Computed values

Q: What does r²SCAN give for NaLiHfO3 in C2/c?
A: The unit cell volume (Z = 4) is 267.8 Å³ and the volume per atom is 11.16 Å³.

Task: estimate the GGA-PBEsol result for ordered Cu2ZnSiSe0.5S3.5 in Pm.
Answer: cell volume 286.6 Å³, number of atoms in the cell 16 and volume per atom 17.91 Å³

Q: What does PET-OMat-S (machine-learned potential) give for Cs3BP2 in C2/c?
A: The unit cell volume (Z = 4) is 918.5 Å³.

Task: estimate the r²SCAN result for NaAgPtF6 in P312.
Answer: unit cell volume (9 atoms) 134.6 Å³ and volume per atom 14.96 Å³

Q: What does GGA-PBEsol give for Nb5C6 in P63/mcm?
A: The cell volume (22 atoms) is 257.8 Å³.

Q: What does r2SCAN+D4 give for Ge3As2Te6 in R-3m?
A: The cell volume (hexagonal axes, 33 atoms) is 898.3 Å³.

Q: What does r²SCAN give for Ca2HoBiO6 in R3?
A: The unit cell volume (hexagonal axes) is 425.1 Å³ and the number of formula units Z is 3.

Q: What does GGA-PBEsol give for SrGa2O4 in Cc?
A: The cell volume V is 401.2 Å³ and the number of formula units Z is 4.

Task: estimate the GGA-PBE result for InGaO3 in P63/mmc.
Answer: unit cell volume (10 atoms) 120.1 Å³

Q: What does r²SCAN give for CaZnOS in P63mc?
A: The volume of the conventional unit cell (8 atoms) is 138.1 Å³.

Q: What does PET-OMat-S (machine-learned potential) give for Na2HfCl4Br2 in C2/m?
A: The unit cell volume (18 atoms) is 600.8 Å³.

Task: estimate the GGA-PBEsol result for Sc2AlN3 in Immm.
Answer: cell volume V 123.9 Å³ and number of atoms in the cell 12

Q: What does r2SCAN+rVV10 give for half-Heusler YNiBi in F-43m?
A: The volume of the conventional unit cell is 264.7 Å³, the number of atoms in the cell is 12 and the volume per atom is 22.06 Å³.

Q: What does r2SCAN+rVV10 give for IrGa2 in Cmcm?
A: The conventional cell volume is 545.8 Å³, the number of atoms in the cell is 36 and the volume per atom is 15.16 Å³.

Q: What does WC give for L12 TaRh3 in Pm-3m?
A: The conventional cell volume (Z = 1) is 57.67 Å³.

Task: estimate the r²SCAN result for K2CoCl4 in P21/m.
Answer: cell volume 400.7 Å³ and number of atoms in the cell 14

Q: What does HSEsol give for ordered Sn0.2Si0.7Ge0.1 in Cm?
A: The cell volume V (20 atoms) is 450.1 Å³ and the volume per atom is 22.51 Å³.

Q: What does r²SCAN give for CoAg3Ti2Al2 in C222?
A: The volume of the unit cell is 247.7 Å³ and the number of formula units Z is 2.

Q: What does r²SCAN give for BaIr2O6 in P4/m?
A: The volume of the unit cell is 582.3 Å³ and the number of formula units Z is 5.

Q: What does r²SCAN give for Er3InSe2 in Immm?
A: The unit-cell volume (12 atoms) is 299.0 Å³.

Q: What does r2SCAN+D3(BJ) give for BiInSb2Te6 in R3m?
A: The cell volume (hexagonal axes, 30 atoms) is 987.8 Å³ and the volume per atom is 32.93 Å³.

Q: What does r²SCAN give for LaCu2Ge2 in P4/nmm?
A: The volume of the unit cell is 181.1 Å³, the number of atoms in the cell is 10 and the volume per atom is 18.11 Å³.

Task: estimate the r²SCAN result for Ba2PdAgAl6 in R-3m.
Answer: conventional cell volume (hexagonal axes, Z = 3) 708.3 Å³

Task: estimate the GGA-PBEsol result for TiSnO4 in Pnc2.
Answer: cell volume V 135.2 Å³ and number of atoms in the cell 12